Calculated properties

| compound | functional | remark | computed insulator gap [eV] |
|---|---|---|---|
| a-P$_{2}$O$_{5}$ on top of GaN | dielectric-dependent PBE0 | a learned potential made the glass | 8.908 |